## LiAl(CO$_{3}$)$_{2}$·10H$_{2}$O (P-1)
r2SCAN+rVV10 results
M$_{tot}$: 0.00 μB per formula unit

## SrZn2AsP (Pnma)
DFT (r2SCAN) results
M$_{tot}$: 0.00 μB per formula unit

## CoFeIr$_{2}$ (Pmmn)
MS-PBEl results
remark: another spin order may be lower
M$_{tot}$: 3.47 μB per formula unit

## Cr5B3 (I4/mcm)
optB86b-vdW results
M$_{tot}$: 0.00 μB per formula unit

## Au$_{3}$S$_{3}$Sb (R3c)
DFT (r2SCAN) results
M$_{tot}$: 0.00 μB per formula unit

## Co$_{3}$GeSc$_{4}$ (P4/mmm)
DFT-PBEsol results
remark: another spin order may be lower
M$_{tot}$: 1.05 μB per formula unit

## SiTiZr (I4/mmm)
DFT (r2SCAN) results
M$_{tot}$: 0.00 μB per formula unit

## F$_{5}$Mn$_{2}$O$_{15}$V$_{8}$ (Amm2)
DFT (r2SCAN) results
remark: another spin order may be lower
M$_{tot}$: 18.99 μB per formula unit

## HP1-SiS2 (P21/c)
DFT (r2SCAN) results
M$_{tot}$: 0.00 μB per formula unit

## Ag$_{2}$Br$_{6}$Mo (R-3)
DFT (LDA) results
M$_{tot}$: 2.00 μB per formula unit

## NiAs-type manganese monoxide
r2SCAN+U results
M$_{tot}$: 0.00 μB per formula unit

## NiAs-type CrAs (P63/mmc)
rSCAN results
remark: other calculations of this phase find no net moment
M$_{tot}$: 2.75 μB per formula unit